Calculated properties

Q: What does DFT-r2SCAN give for Ir3Zn (Imm2)?
A: The cell volume V (8 atoms) is 112.2 Å³.

Q: What does DFT-r2SCAN give for Na3AgSe2 (#72)?
A: The unit-cell volume is 624.7 Å³ and the number of atoms in the cell is 24.